Calculated properties

At the HSEsol level, ScNbN2 (P63/mmc, No. 194) shows a conventional cell volume of 83.60 Å³ and a number of formula units Z of 2. According to PET-OMAD-S (machine-learned potential), scheelite-type CaWO4 has a conventional cell volume (24 atoms) of 307.3 Å³. At the HSEsol+SOC level, MgZrRuRh (P-42m) shows a conventional cell volume (16 atoms) of 248.8 Å³. According to HSE06, Cu2ZnCdGa2S6 (P1, No. 1) has a conventional cell volume of 241.8 Å³ and a number of formula units Z of 1. At the PBEsol level, PbCdSSe (P3m1) shows a conventional cell volume (Z = 1) of 110.0 Å³. According to r2SCAN, Lu4Te3S3O (C2, No. 5) has a conventional cell volume (Z = 2) of 543.4 Å³. At the PBEsol level, SrSnZr2O6 (R3) shows a conventional cell volume (hexagonal axes, 30 atoms) of 461.4 Å³. According to r2SCAN+rVV10, Sb4Se3 (R-3m) has a conventional cell volume (hexagonal axes) of 1195 Å³ and a number of atoms in the cell of 42.